Calculated properties

[DFT-PBEsol] beta-brass (CuZn) (space group Pm-3m, cubic): conventional cell volume = 24.48 Å³, number of formula units Z = 1, volume per atom = 12.24 Å³
[r²SCAN+rVV10] C6H4BCl3N2Se (space group C2/m, monoclinic): unit cell volume = 952.3 Å³, number of atoms in the cell = 68, volume per atom = 14.00 Å³